crystal	symmetry	method	remark	result
BaPt₃	R3̄m, #166	MACE-MPA-0 (machine-learned potential)	without LO-TO splitting	highest Γ-point phonon frequency 161 cm⁻¹
Mg₂ZnMnO₄	I4̄2m, #121	r2SCAN+U shifted to the HSE06 gap	-	theoretical optical absorption onset relative to Eg 0.07 eV; direct absorption edge (α = 10 μm⁻¹) 4.99 eV; direct optical absorption coefficient α at λ = 589 nm 0.00 per μm; ideal solar cell efficiency for a 0.5 μm thick absorber with direct absorption only 7.6 %